1. orthorhombic YSc$_{2}$In$_{3}$N$_{6}$ (space group No. 44): DFT-r2SCAN unit-cell volume 604.6 Å³, number of atoms in the cell 48
2. Ag5AsS4 (space group Cmc21): DFT-PBE unit-cell volume 887.6 Å³, number of atoms in the cell 40